DFT results

1. Sr₂MgCu₃Ge₄ (P4̄m2, tetragonal): r2SCAN meta-GGA interband ε2 (0.5 eV) 76, interband ε2 (0.75 eV) 36, interband ε2 (1 eV) 23, interband ε2 (1.25 eV) 20, interband ε2 (1.5 eV) 14, interband ε2 (2 eV) 6.4
2. LaZnGaAl₂ (I4̄m2, tetragonal): r2SCAN meta-GGA interband ε2 (0.5 eV) 82, interband ε2 (0.75 eV) 51, interband ε2 (1 eV) 43, interband ε2 (1.25 eV) 37, interband ε2 (1.5 eV) 33, interband ε2 (2 eV) 30
3. Ti₂TaNb (F4̄3m, cubic): r2SCAN meta-GGA interband ε2 (0.5 eV) 89, interband ε2 (0.75 eV) 44, interband ε2 (1 eV) 38, interband ε2 (1.25 eV) 29, interband ε2 (1.5 eV) 17, interband ε2 (2 eV) 13
4. Zr₅Cu₄Zn (P4/mmm, tetragonal): r2SCAN meta-GGA interband ε2 (0.5 eV) 67, interband ε2 (0.75 eV) 52, interband ε2 (1 eV) 39, interband ε2 (1.25 eV) 24, interband ε2 (1.5 eV) 20, interband ε2 (2 eV) 17
5. SrPdCu₄ (F4̄3m, cubic): r2SCAN meta-GGA interband ε2 (0.5 eV) 3.2, interband ε2 (0.75 eV) 23, interband ε2 (1 eV) 83, interband ε2 (1.25 eV) 49, interband ε2 (1.5 eV) 24, interband ε2 (2 eV) 12
6. Co₂TiGe (Fm3̄m, cubic): r2SCAN meta-GGA interband ε2 (0.5 eV) 8.6, interband ε2 (0.75 eV) 7.1, interband ε2 (1 eV) 7.1, interband ε2 (1.25 eV) 10, interband ε2 (1.5 eV) 9.8
7. CaPtBi (F4̄3m, cubic): r2SCAN+rVV10 interband ε2 (0.5 eV) 14, interband ε2 (0.75 eV) 4.5, interband ε2 (1 eV) 2.0, interband ε2 (1.25 eV) 10, interband ε2 (1.5 eV) 14, interband ε2 (2 eV) 5.4
8. La₂CuAg (Pmc2₁, orthorhombic): r2SCAN meta-GGA interband ε2 (0.5 eV) 75, interband ε2 (0.75 eV) 60, interband ε2 (1 eV) 46, interband ε2 (1.25 eV) 40, interband ε2 (1.5 eV) 27, interband ε2 (2 eV) 12
9. SrAg₅Al₂ (Immm, orthorhombic): r2SCAN meta-GGA interband ε2 (0.5 eV) 76, interband ε2 (0.75 eV) 49, interband ε2 (1 eV) 40, interband ε2 (1.25 eV) 26, interband ε2 (1.5 eV) 18, interband ε2 (2 eV) 7.8
10. TiTaMo (Cmcm, orthorhombic): r2SCAN meta-GGA interband ε2 (3 eV) 17, interband ε2 (5 eV) 16
11. BaRh6Ge4 (P-6m2): r2SCAN meta-GGA interband ε2 (3 eV) 14, interband ε2 (5 eV) 7.9
12. BaNi₄Ga₆ (P6̄m2, hexagonal): r2SCAN meta-GGA interband ε2 (3 eV) 13, interband ε2 (5 eV) 8.9
13. YSiB (P6̄m2, hexagonal): r2SCAN meta-GGA interband ε2 (3 eV) 11, interband ε2 (5 eV) 11
14. Ti₂V₂Rh (I4/mmm, tetragonal): r2SCAN meta-GGA interband ε2 (0.5 eV) 91, interband ε2 (0.75 eV) 69, interband ε2 (1 eV) 57, interband ε2 (1.25 eV) 41, interband ε2 (1.5 eV) 33, interband ε2 (2 eV) 25
15. K₂Cu₂MgSe₄ (C2/m, monoclinic): r2SCAN meta-GGA interband ε2 (0.5 eV) 17, interband ε2 (0.75 eV) 4.7, interband ε2 (1 eV) 2.7, interband ε2 (1.25 eV) 1.8, interband ε2 (1.5 eV) 1.7, interband ε2 (2 eV) 0.70
16. Ti₂AgSn (P4/mmm, tetragonal): r2SCAN meta-GGA interband ε2 (0.5 eV) 24, interband ε2 (0.75 eV) 28, interband ε2 (1 eV) 34, interband ε2 (1.25 eV) 31, interband ε2 (1.5 eV) 24, interband ε2 (2 eV) 18
17. Hf₅ZrZn₆ (Immm, orthorhombic): r2SCAN meta-GGA interband ε2 (3 eV) 14, interband ε2 (5 eV) 7.4
18. Mg₄Ag₃Au₂ (C2/m, monoclinic): r2SCAN meta-GGA interband ε2 (3 eV) 4.9, interband ε2 (5 eV) 3.3
19. Mg6PtIn2 (P-62m): r2SCAN meta-GGA interband ε2 (3 eV) 8.6, interband ε2 (5 eV) 2.6
20. Cu₅PdS₄ (Pmmn, orthorhombic): r2SCAN meta-GGA interband ε2 (3 eV) 4.8, interband ε2 (5 eV) 8.3
21. Ga₂Al₅ (R3̄m, rhombohedral): r2SCAN meta-GGA interband ε2 (0.5 eV) 351, interband ε2 (0.75 eV) 104, interband ε2 (1 eV) 42, interband ε2 (1.25 eV) 21, interband ε2 (1.5 eV) 12, interband ε2 (2 eV) 5.1
22. HfTa₄Mn₅ (P4/mmm, tetragonal): r2SCAN meta-GGA interband ε2 (3 eV) 29, interband ε2 (5 eV) 15
23. Y₅TeSe₄ (C2/m, monoclinic): r2SCAN+rVV10 interband ε2 (3 eV) 1.6, interband ε2 (5 eV) 6.1
24. Sr3Pd2Zn3 (Cmcm): r2SCAN meta-GGA interband ε2 (3 eV) 6.2, interband ε2 (5 eV) 3.3